DFT results

DFT (r2SCAN) run on RhMnScSi₂ [No. 119] finished: average Bader volume of Sc = 11.4 Å^3, average Bader volume of Mn = 11.9 Å^3, average Bader volume of Rh = 19.8 Å^3, average Bader volume of Si = 16.9 Å^3
DFT (r2SCAN) run on ZnPd₂Am₂ [No. 71] finished: average Bader volume of Am = 23.6 Å^3, average Bader volume of Pd = 22.2 Å^3, average Bader volume of Zn = 17.8 Å^3